First-principles data

| formula | space group | functional | bulk modulus under hydrostatic pressure [GPa] |
|---|---|---|---|
| cubic perovskite CsCaBr3 | Pm-3m | r2SCAN+rVV10, under hydrostatic pressure | 24 |
| triclinic SiC₂F₅ | P1̄ | r2SCAN+rVV10, under hydrostatic pressure | 15 |